Computed values

| compound | symmetry | theory | HSE06+SOC band gap [eV] |
|---|---|---|---|
| Ba₈Bi₃C₆H₆Te₃I₄F₁₅ | P3 | HSE06 with spin-orbit coupling | 0.00 |